Computed values

When tetragonal Y2VO8P(110) surface (I-4m2, No. 119) (outermost layer 2 O, subsurface YP, from the bulk band edges) is calculated with DFT-r2SCAN, the E_vac − E_CBM is 4.45 eV.
We ran DFT-r2SCAN on the Mössbauer hyperfine parameters of 151Eu in cubic EuNaFr2F6 (Fm-3m, No. 225) and found that its Eu isomer shift relative to EuF3 is 2.4 mm/s.
We ran DFT-r2SCAN on monoclinic Zr5HfN6 (C2/m, No. 12) and found that its EFG Vzz (Hf) is 0.36 ×10²¹ V/m², its quadrupole asymmetry parameter for hafnium is 0.16, its magnitude of e²qQ/h at the Hf site is 29.4 MHz and its highest Hf NQR frequency is 6.28 MHz.
We ran DFT-r2SCAN on cubic InScBa2O6 (Fm-3m, No. 225) and found that its formation energy from the elements is -2.53 eV/atom.
When SrCa4Zn5 (P4/mmm) is calculated with DFT-r2SCAN, the (ρλ)_max (worst transport axis) is 15.6 ×10⁻¹⁶ Ω m².
We ran DFT-r2SCAN on orthorhombic GaAg2Ca2 (Immm, No. 71) and found that its formation energy from the elements is -0.38 eV/atom.
We ran MACE-MPA-0+D3(BJ) (machine-learned potential) on trigonal InHgTeI (P3m1, No. 156) (ε_biax = +0.8% in the (0001) plane) and found that its average volume per atom is 36.6 A^3/atom.
When hexagonal InZn2 (P6_3/mmc, No. 194) is calculated with DFT-r2SCAN, the imaginary part of the interband dielectric function at 3 eV is 6.3 and the imaginary part of the interband dielectric function at 5 eV is 1.1.
We ran DFT-r2SCAN on orthorhombic CuAgBaS2 (Cmme, No. 67) and found that its first-order pressure coefficient of the electronic gap is -48.3 meV/GPa, its calculated derivative of the band gap with respect to ln V is 2.58 eV, its calculated volume deformation potential of the minimum direct band gap is 1.99 eV and its bulk modulus −V(∂P/∂V) is 53.5 GPa.
We ran r2SCAN+rVV10 on tetragonal Sn5AuSe4 (I4/mmm, No. 139) and found that its optical dielectric constant (real part, 633 nm) is -0.07 and its ε2 at 633 nm is 32.
When rhombohedral LiTiC2N4 (R-3m, No. 166) is calculated with DFT-r2SCAN (remark: the magnetic order is undecided), the highest magnetic moment on any atom is 0.70 Bohr magnetons, the saturation magnetic polarisation Js is 0.14 T and the energy by which FM order is favored over the best competing order is -2 meV per magnetic atom.
When electrons as charge carriers in monoclinic Al10PtBa3O20 (C2/m, No. 12) is calculated with HSE06 + spin-orbit coupling (remark: The electrons are so heavy that they may hop rather than move in bands, which the calculation assumes), the S at carrier concentration 1e+18 cm⁻³ and T = 300 K is -737 uV/K, the S at carrier concentration 1e+19 cm⁻³ and T = 300 K is -539 uV/K, the S at carrier concentration 1e+20 cm⁻³ and T = 300 K is -339 uV/K and the S at carrier concentration 1e+21 cm⁻³ and T = 300 K is -124 uV/K.
We ran GW (G0W0@PBE) on Ca2RuH6 (Fm-3m) and found that its calculated band gap is 3.86 eV.
We ran r2SCAN+rVV10 on amorphous Ge11Sb10Te79 (remark: a learned potential made the glass) and found that its material density is 5.655 g/cm3, its elastic modulus (E) is 20.052 GPa, its mean coordination number (MCN) is 2.510, its average bond length d_avg is 2.791 angstrom and its formation energy per atom (E_form) is 0.072 eV/atom.
We ran DFT-r2SCAN on trigonal InGeSe3 (P-31m, No. 162) and found that its r2SCAN high-frequency relative permittivity is 8.21.
We ran HISS on tetragonal CuUAs2 (P4/nmm, No. 129) and found that its mean density of states in a window of roughly ±0.2 eV centred on EF is 0.215 states/eV per atom, its DOS spin polarization near EF is 31.24 % and its maximum site-projected spin moment is 1.990 Bohr magnetons.